First-principles data

Calculations on a (103) slab of Cu$_2$Ge$_2$La (I4/mmm) with the study of adsorption in HSE06 (starting from r2SCAN's structures) yield an adsorption energy of COOH by HSE06 of -1.17 eV, an adsorption energy of HCOO by HSE06 of -2.33 eV and an adsorption energy of COOH less that of HCOO by HSE06 of 1.159 eV.